DFT results

[r2SCAN meta-GGA] NbPt8Al2 (C2/m): resistivity–mean free path product along the worst axis = 27.5 ×10⁻¹⁶ Ω m²
[r2SCAN meta-GGA] RhPt6Ga (Fmmm): V_zz at the Rh nucleus = -2.56 ×10²¹ V/m², V_zz at the Ga nucleus = 1.27 ×10²¹ V/m², η of the EFG at Ga = 0.42, magnitude of the Ga quadrupole coupling constant = 5.24 MHz, maximum gallium nuclear quadrupole resonance (NQR) frequency = 2.69 MHz